[r2SCAN+rVV10] C8H16CuN8Ni (space group P-1): magnetic moment = 1.00 μB/formula unit
[HSE06+D3] BiCuNi2O6 (space group Cmmm): net moment = 0.00 μB/formula unit
[r2SCAN meta-GGA] Cd2SiO4 (space group No. 121): magnetic moment per formula unit = 0.00 μB
[r2SCAN meta-GGA] TiNb6Mn2 (space group No. 12): magnetic moment per formula unit = 0.00 μB
[r2SCAN meta-GGA] BaZnSbAs (space group No. 129): magnetic moment = 0.00 μB per formula unit
[r2SCAN meta-GGA] LuPd2Ge (space group No. 62): net magnetic moment per f.u. = 0.00 μB
[r2SCANh] Li7N2Cl (space group P-3m1): net magnetic moment per f.u. = 0.00 μB
[r2SCAN+rVV10] SrPtBi (space group No. 187): magnetic moment per formula unit = 0.00 μB
[r2SCAN meta-GGA] Sc5Ga3 (space group R-3m): net magnetic moment = 1.80 μB per formula unit
[r2SCAN meta-GGA] Ru4CuGa5 (space group No. 123): magnetic moment = 0.33 μB per formula unit
[r2SCAN meta-GGA] SrCaTi2O6 (space group No. 63): total magnetic moment = 0.00 μB per formula unit
[r2SCAN meta-GGA] VCrBeB2 (space group P42/mnm): total magnetization = 2.36 μB per formula unit
[r2SCAN meta-GGA] Pt5HgP (space group No. 123): net moment = 0.00 μB/formula unit
[r2SCAN meta-GGA] LiGdSn (space group P-62m): total spin moment per formula unit = 0.00 μB
[r2SCAN meta-GGA] CrV2Te4 (space group No. 8): magnetic moment per formula unit = 8.03 μB
[r2SCAN+rVV10] VSe4At (space group No. 15): net magnetic moment = 0.19 μB per formula unit
[r2SCAN+U] Li4Ni3Ti3Sb2O16 (space group No. 5): net moment per formula unit = 0.00 μB
[r2SCAN meta-GGA] Eu2HgAl (space group No. 225) (remark: another spin order may be lower): total spin moment = 13.95 μB/formula unit
[r2SCAN+rVV10] Cs2Ni3Se4 (space group No. 69): net magnetic moment = 0.00 μB per formula unit
[r2SCAN meta-GGA] NiGaGe (space group No. 216): total magnetic moment per formula unit = 0.00 μB
[DFT (PBEsol)] Mn5Pt (space group No. 12) (remark: doubtful; another spin order may be lower): net magnetic moment per f.u. = 1.05 μB
[r2SCAN+rVV10] BaLa9As8SeS (space group No. 8): net magnetic moment per f.u. = 0.00 μB
[AM05] CrNi2Te4 (space group No. 12) (remark: another spin order may be lower): total magnetization = 2.41 μB per formula unit
[r2SCAN meta-GGA] Bi2PtSe2 (space group No. 1): net moment = 0.00 μB/formula unit